When Rb2B12H12 (Fm-3) is calculated with r2SCAN + SOC, the E<sub>g</sub> (r2SCAN+SOC) is 6.02 eV.